Formula & Space group & Theory & Result & experiment \\
\hline
AlNi2Mo & No. 123 & PBEsol+DMFT & electronic heat capacity coefficient γ 10.388 mJ/(mol K²) & - \\
Cu2Pd4MnTe & No. 166 & r²SCAN & energy above hull 83 meV/atom; cohesive energy 3.96 eV/atom; states at Fermi level 0.35 per eV per atom; unenhanced Sommerfeld coefficient 6.56 mJ/(mol K²); density 10 g/cm³; formation energy with spin-orbit coupling -0.238 eV/atom & - \\
NaErS2O8 & No. 11 & r²SCAN & isochoric heat capacity (50 K) 42 J/(mol K); isochoric heat capacity (100 K) 98 J/(mol K); isochoric heat capacity (200 K) 160 J/(mol K); isochoric heat capacity (298 K) 197 J/(mol K); isochoric heat capacity (600 K) 257 J/(mol K); isochoric heat capacity (1000 K) 282 J/(mol K) & - \\
Ba5S4I & No. 12 & r²SCAN+rVV10 & energy above hull 5 meV/atom; cohesive energy 4.77 eV/atom; states at Fermi level 0.26 per eV per atom; unenhanced Sommerfeld coefficient 6.2 mJ/(mol K²); density 4.60 g/cm³; formation energy with spin-orbit coupling -2.281 eV/atom & - \\
Sr2Ag4InAl3 & P-4m2 & r²SCAN & energy above hull 72 meV/atom; cohesive energy 3.09 eV/atom; states at Fermi level 0.45 per eV per atom; unenhanced Sommerfeld coefficient 10.7 mJ/(mol K²); density 5.84 g/cm³ & - \\
WZrSrO6 & No. 163 & r²SCAN & vibrational entropy (50 K) 21.6 J/(mol K); vibrational entropy (100 K) 60.3 J/(mol K); vibrational entropy (200 K) 133.2 J/(mol K); vibrational entropy (298 K) 195.3 J/(mol K); vibrational entropy (600 K) 329.4 J/(mol K); vibrational entropy (1000 K) 438.3 J/(mol K) & - \\
α-cristobalite SiO2 & No. 92 & r²SCAN & vibrational entropy (50 K) 3.9 J/(mol K); vibrational entropy (100 K) 11.1 J/(mol K); vibrational entropy (200 K) 27.9 J/(mol K); vibrational entropy (298 K) 43.2 J/(mol K); vibrational entropy (600 K) 80.7 J/(mol K); vibrational entropy (1000 K) 114.3 J/(mol K) & standard entropy 10.35 cal/(mol K) (cristobalite (low-temperature form)) \\
NiHf4Ge4 & No. 12 & r²SCAN & energy above hull 43 meV/atom; cohesive energy 5.75 eV/atom; states at Fermi level 0.48 per eV per atom; unenhanced Sommerfeld coefficient 10.26 mJ/(mol K²); density 11.44 g/cm³; formation energy with spin-orbit coupling -0.686 eV/atom & - \\